When WCoBe in Cmcm is calculated with r2SCAN, the unit cell volume (Z = 8) is 270.0 Å³.
When gamma-elemental gallium is calculated with r2SCAN, the unit cell volume is 730.0 Å³ and the number of atoms in the cell is 40.
When VS3 in P2_1/m is calculated with r²SCAN+rVV10, the unit cell volume is 410.6 Å³ and the number of formula units Z is 6.
We ran rVV10 on Hf3STe3Se2 in P1 and found that its unit cell volume (Z = 1) is 257.2 Å³.
When NaSrTa2O6 in Cmmm is calculated with LDA, the unit cell volume (20 atoms) is 245.4 Å³ and the volume per atom is 12.27 Å³.
When C18H4F4N4Se4 in P-1 is calculated with r²SCAN+D3(BJ), the unit cell volume (Z = 1) is 430.8 Å³.
When Nb6SnPb in Pm-3 is calculated with r2SCAN, the unit cell volume is 151.0 Å³ and the number of formula units Z is 1.
We ran r²SCAN+rVV10 on Mg4TeSe3 in P-43m and found that its unit cell volume (8 atoms) is 222.1 Å³.
When KTlSeS in Ima2 is calculated with LDA, the unit cell volume is 410.3 Å³ and the number of formula units Z is 4.
We ran BLYP on AlN in F-43m and found that its unit cell volume (Z = 4) is 86.64 Å³.
When Pr2Co15Ga2 in R-3m is calculated with r2SCAN, the unit cell volume (hexagonal axes, Z = 3) is 759.2 Å³.
We ran PBEsol on La2Fe2CSi2 in C2/m and found that its unit cell volume (Z = 2) is 239.3 Å³ and its volume per atom is 17.09 Å³.
When Au2AgSn in P-6m2 is calculated with r2SCAN, the unit cell volume is 86.86 Å³ and the number of formula units Z is 1.
When MnZr3N5 in P2/m is calculated with r²SCAN+rVV10, the unit cell volume is 239.8 Å³, the number of atoms in the cell is 18 and the volume per atom is 13.32 Å³.
When NaRbTe in F-43m is calculated with PBEsol, the unit cell volume (Z = 4) is 500.0 Å³.
We ran SOGGA on MgBeAsH in P3m1 and found that its unit cell volume (4 atoms) is 50.40 Å³.
We ran SevenNet-l3i5 (machine-learned potential) on VPd7 in I4/mmm and found that its unit cell volume is 242.7 Å³ and its number of formula units Z is 2.
When LiAgGa2Sn2Se8 in Imm2 is calculated with PET-OMAD-S (machine-learned potential), the unit cell volume is 659.3 Å³ and the number of formula units Z is 2.
When Mo5N6 in P6_3/mcm is calculated with r2SCAN, the unit cell volume (22 atoms) is 229.2 Å³ and the volume per atom is 10.42 Å³.
When Hf7W6O30 in P3 is calculated with r2SCAN, the unit cell volume is 590.0 Å³ and the number of atoms in the cell is 43.
We ran r²SCAN+rVV10 on Ba2Sb2S5 in Pca2_1 and found that its unit cell volume is 2057 Å³, its number of formula units Z is 8 and its volume per atom is 28.57 Å³.
We ran HSE06 on Zn3TlInSe6 in R3 and found that its unit cell volume (hexagonal axes) is 867.1 Å³, its number of atoms in the cell is 33 and its volume per atom is 26.28 Å³.
When K6H5Cl in C2/m is calculated with r2SCAN, the unit cell volume (Z = 2) is 587.5 Å³.
We ran SCAN on zinc blende indium monoarsenide and found that its unit cell volume (Z = 4) is 226.7 Å³.
We ran PBEsol on InGa4AsPSb3 in P1 (remark: doubtful: it relaxed to a cell whose proportions differ from the given one's by over 8%) and found that its unit cell volume is 265.2 Å³ and its number of formula units Z is 1.
We ran r2SCAN on Y2Zr2BiSb in Cmmm and found that its unit cell volume (Z = 4) is 623.5 Å³.
When TaCr2Mn in F-43m is calculated with BEEF-vdW, the unit cell volume is 208.5 Å³ and the number of formula units Z is 4.
When Zr2PdSi2 in Immm is calculated with PBEsol, the unit cell volume (10 atoms) is 166.4 Å³.
We ran LDA on MgCdZn2O4 in Amm2 and found that its unit cell volume is 210.2 Å³, its number of formula units Z is 2 and its volume per atom is 13.14 Å³.
We ran SevenNet-l3i5 (machine-learned potential) on CoAg in Pm-3m and found that its unit cell volume is 29.59 Å³, its number of atoms in the cell is 2 and its volume per atom is 14.79 Å³.
We ran r2SCAN on PtCu4Zn5 in P4/mmm and found that its unit cell volume is 127.8 Å³, its number of formula units Z is 1 and its volume per atom is 12.78 Å³.
We ran r2SCAN on FeGeAs2 in I-42d and found that its unit cell volume is 353.9 Å³ and its number of formula units Z is 4.